First-principles data

crystal  space group  theory  result
Nb2CuTe4  P3m1  r2SCAN+rVV10  field gradient Vzz (Cu) -2.71 ×10²¹ V/m²; field gradient's asymmetry (Cu) 0.00; quadrupole coupling size (Cu) 14.4 MHz; highest NQR line (Cu) 7.22 MHz
BaPtS2O8  C2/m  DFT-r2SCAN  field gradient Vzz (Ba) -7.16 ×10²¹ V/m²; field gradient's asymmetry (Ba) 0.14; quadrupole coupling size (Ba) 40.8 MHz; highest NQR line (Ba) 20.5 MHz; field gradient Vzz (S) -2.96 ×10²¹ V/m²; field gradient's asymmetry (S) 0.51
Cr2CoRh9  P4/mmm  DFT-r2SCAN  field gradient Vzz (Cr) -0.15 ×10²¹ V/m²; field gradient's asymmetry (Cr) 0.00; quadrupole coupling size (Cr) 0.553 MHz; highest NQR line (Cr) 0.277 MHz; field gradient Vzz (Co) 3.87 ×10²¹ V/m²; field gradient's asymmetry (Co) 0.00
PtZr3P  Cmcm  DFT-r2SCAN  field gradient Vzz (P) -0.75 ×10²¹ V/m²; field gradient's asymmetry (P) 0.19
cadmium hypophosphite  C2/c  r2SCAN+rVV10  field gradient Vzz (Cd) -1.51 ×10²¹ V/m²; field gradient's asymmetry (Cd) 0.96; field gradient Vzz (P) 1.44 ×10²¹ V/m²; field gradient's asymmetry (P) 0.91
Rb2PtO6H6  R-3  DFT-r2SCAN  field gradient Vzz (Rb) -2.31 ×10²¹ V/m²; field gradient's asymmetry (Rb) 0.00; quadrupole coupling size (Rb) 7.45 MHz; highest NQR line (Rb) 3.72 MHz; field gradient Vzz (O) -14.3 ×10²¹ V/m²; field gradient's asymmetry (O) 0.66
Y2In2Al  P4/mbm  DFT-r2SCAN  field gradient Vzz (Y) -5.81 ×10²¹ V/m²; field gradient's asymmetry (Y) 0.53; field gradient Vzz (In) -13.6 ×10²¹ V/m²; field gradient's asymmetry (In) 0.43; quadrupole coupling size (In) 254 MHz; highest NQR line (In) 41.8 MHz
CdV2O4  I41/a  r2SCAN+U  field gradient Vzz (Cd) 2.19 ×10²¹ V/m²; field gradient's asymmetry (Cd) 0.09; field gradient Vzz (V) -7.84 ×10²¹ V/m²; field gradient's asymmetry (V) 0.22; quadrupole coupling size (V) 9.86 MHz; highest NQR line (V) 2.10 MHz